crystal & symmetry & method & effective electron mass in the b direction [m₀] & conduction-band effective mass at 13° from the a axis [m₀] & electron effective mass me* at 13° from the (001) normal [m₀] \\
\hline
RbEu2I5 & #14 & r2SCAN+rVV10 & 1.2 & 1.7 & 1.7 \\